First-principles data

CsLa3In2Se6 (space group P-1, triclinic)
functional: DFT (r2SCAN)
volume of the conventional unit cell (Z = 1): 431.0 Å³
volume per atom: 35.92 Å³

K2MgGeSeS3 (space group Cm, monoclinic)
functional: DFT (PBEsol)
unit cell volume (Z = 2): 384.3 Å³

BaPbTi2O6 (space group I4mm, tetragonal)
functional: DFT (PBE)
volume of the conventional unit cell: 284.6 Å³
number of atoms in the cell: 20

YNi4Sn (space group Cmmm, orthorhombic)
functional: SCAN+rVV10
unit cell volume (12 atoms): 176.4 Å³

ordered TlI0.25Br0.75 (space group Cmmm, orthorhombic)
functional: r2SCAN+rVV10
unit cell volume (16 atoms): 599.5 Å³

ordered Hf0.5Ti0.5O2 (space group P21212, orthorhombic)
functional: MACE-MPA-0 (machine-learned potential)
cell volume V: 137.9 Å³
number of atoms in the cell: 12
volume per atom: 11.49 Å³

Pt2Se (space group P21/m, monoclinic)
functional: r2SCAN+rVV10
cell volume (Z = 4): 228.7 Å³
volume per atom: 19.06 Å³

Ca4TeSBr2 (space group P2/m)
functional: DFT (PBEsol)
volume of the unit cell: 210.2 Å³
number of atoms in the cell: 8